Calculated properties

With r2SCAN, we obtain for ErCoGa (Pnma) a Curie-Weiss temperature Θ$_{CW}$ (4f moments not included) of -370 K.